Y3Cu2Si3 (Cmcm) / r2SCAN meta-GGA / real part of the dielectric constant at a wavelength of 633 nm: 1.9 / ε2 at 633 nm: 16
Ba2AgSn (P2_1/m) / r2SCAN meta-GGA / 5p orbital population per Ba atom (occupied states): 6.0 / mean energy of the filled barium 5p states measured from the Fermi level: -14.24 eV / 4d orbital population per Ag atom (occupied states): 9.9 / mean energy of the filled silver 4d states measured from the Fermi level: -4.74 eV / 5s orbital population per Sn atom (occupied states): 1.7 / mean energy of the filled tin 5s states measured from the Fermi level: -6.88 eV